Na4Cu3Cr6Se12 [No. 10]
functional: r²SCAN+rVV10
largest atomic moment: 3.64 μB
magnetisation: 0.46 T
size of the spin polarisation at Fermi level: 99 %
lead of parallel spins over the best other order: 14 meV per magnetic atom

Hg3Po2Cl2 [No. 199]
functional: DD-r²SCANH with spin-orbit coupling
calculated band gap: 1.98 eV

Ba5PtGa5 [No. 187]
functional: DFT-r2SCAN
density: 6.32 g/cm³
cohesive energy: 3.24 eV/atom
states at Fermi level: 0.56 per eV per atom

HfSiC2 [No. 156], -2.4% strain along the [1-100] axis, no transverse cell relaxation
functional: SevenNet-0 (machine-learned potential)
energy relative to the unstrained cell: 7.515 meV/atom
uniaxial stress, positive in tension: -7.876 GPa